Computed values

orthorhombic HfSi2GeO8 (Cmm2) | GAM (remark: doubtful: it includes the strain energy of another functional's geometry) | formation enthalpy -2.14 eV atom⁻¹
monoclinic ReCeCsN4 (P21/m) | r²SCAN | E_hull 59 meV per atom | cohesive energy 5.27 eV atom⁻¹ | mass per unit volume 5.86 g/cm^3 | formation enthalpy with spin-orbit coupling -0.784 eV atom⁻¹